r2SCAN+rVV10 run on I4mm BaSrTi₂O₆(110) [perovskite (100)] grown on Cmc2₁ SrBi₂Ta₂O₉(100) finished: minimum interfacial distance = 1.94 angstrom, potential step due to the interface dipole = -1.22 eV
GGA-PBEsol run on BaPdAgBi2 (P4/nmm) finished: average volume per atom = 26.8 Å³/atom
r2SCAN+rVV10 with HSE06 band edges run on PtSeS/GaGeTe heterobilayer finished: ΔEc (PtSeS relative to GaGeTe) = -0.733 eV
r²SCAN run on NbMnAs2 (Pnma) finished: plasma frequency = 1.13 eV, square root of the mean-square Fermi velocity = 1.94 ×10⁵ m/s, bulk resistivity × electron mean free path = 84.3 ×10⁻¹⁶ Ω m², minimum plasma frequency = 0.72 eV, ħω_p (max) = 1.31 eV, electrical resistivity times electron mean free path (ρ·λ) for transport along the best axis = 66.0 ×10⁻¹⁶ Ω m²
r²SCAN run on LaRhAg₂ (I4/mmm) finished: average interband ε₂ between 800 and 2500 nm = 14
r²SCAN run on Sc₄RhGa₂Al (R-3m) finished: worst-axis resistivity scaling figure of merit ρ0 × λ = 20.3 ×10⁻¹⁶ Ω m²
r²SCAN run on FrCuCoS₂ (I-4m2) finished: hull distance = 1 meV/atom, density = 5.98 g cm⁻³, formation energy with SOC = -0.727 eV atom⁻¹
r2SCAN shifted to the HSE06 gap run on zirconium oxide phosphate (Cmce) finished: na(589 nm) = 1.71, refractive index at 589 nm for light polarized along b = 1.85, index of refraction for c-polarized light (589 nm) = 1.80
r2SCAN with spin–orbit coupling run on In6MoO12 (R-3), holes (remark: The holes are so heavy that they may hop rather than move in bands, which the calculation assumes) finished: thermopower at 300 K for a doping level of 1e+18 cm⁻³ = 760 μV K⁻¹, thermopower at 300 K for a doping level of 1e+19 cm⁻³ = 561 μV K⁻¹, thermopower at 300 K for a doping level of 1e+20 cm⁻³ = 363 μV K⁻¹, thermopower at 300 K for a doping level of 1e+21 cm⁻³ = 170 μV K⁻¹
r²SCAN run on Mg3CdSe4 (P-43m) finished: hole Fröhlich coupling constant = 1.7, Frohlich parameter (electron) = 0.68
r2SCAN+rVV10 run on CsAgMoS₄ (P2) finished: shear modulus of elasticity = 9 GPa, Young modulus = 23 GPa
HSE06 run on Na₃HfNbSi₃O₁₂ (Cc) finished: theoretical Eg = 4.74 eV
r²SCAN run on Ba₅Ru₂O₉(O₂) (C2/c) finished: mean Bader atomic volume of barium = 22.5 Å³, mean Bader atomic volume of ruthenium = 9.8 Å³, mean Bader atomic volume of oxygen = 13.4 Å³
r²SCAN run on La4Ti3O8S4 (C2) finished: mean net atomic charge of La from Bader analysis = 2.08 e, mean net atomic charge of Ti from Bader analysis = 2.21 e, mean net atomic charge of O from Bader analysis = -1.25 e, mean net atomic charge of S from Bader analysis = -1.23 e
r2SCAN+rVV10 with HSE06 band edges run on Fm-3m Au(100)/P2₁/c ZrO₂(11-1) interface, fit 2 (remark: this method failed a lab check: a barrier's change between two metals on one substrate) finished: φBn = 2.01 eV, φBp = 3.19 eV; vs experimental value: Au on ZrO2: Schottky barrier for electrons = 3.5 eV (ALD film on (100) Si, internal photoemission)
r²SCAN run on Er₃Ru₂Ge₃ (Cmcm) (remark: 4f levels left out) finished: theoretical Eg = 0.00 eV
r²SCAN run on CaRuSn (P4/nmm) finished: L* (CIELAB colour) = 70, colour parameter a* = 8, CIELAB b* = -3, colour coordinate C* (CIELAB) = 8
r²SCAN run on BaTiIrO₆ (P312) finished: dNN(Ir–O) = 1.93 angstrom, dNN(Ti–O) = 1.96 angstrom, dNN(Ba–O) = 2.68 angstrom
r2SCAN with spin–orbit coupling run on Na2MgCdF6 (P21/c) finished: magnitude of the valence-band spin splitting = 0.00 meV, VB spin-splitting coefficient α = 0.00 eV Å, spin-splitting energy ΔE (CB) = 0.00 meV, spin-splitting coefficient αCB = 0.00 eV Å
r2SCAN+rVV10 run on CuPd(110) on C(111) (diamond structure) finished: interfacial separation = 2.11 angstrom
BLYP run on nickel (Fm-3m) finished: cell length a = 3.577 angstrom; vs experimental value: a = 3.524 Å (fcc)
GGA-PBEsol run on Hg7S2Se3Te2 (R3m) finished: lowest zone-center optical phonon frequency (negative if imaginary) = 12.84 cm⁻¹
r2SCAN+D3(BJ) run on MgCu2SiS4 (I-42m) finished: lowest zone-center optical phonon frequency (negative if imaginary) = 87.92 cm⁻¹, average high-frequency dielectric constant = 6.081, zero-frequency electronic refractive index (directional average) = 2.466, refractive index difference ne − no = 0.085
r2SCAN+rVV10 run on BiSc₃O₆ (Pmc2₁) finished: density = 6.09 g cm⁻³, energy relative to competing phases = 79 meV/atom, cohesive energy of the solid = 6.42 eV atom⁻¹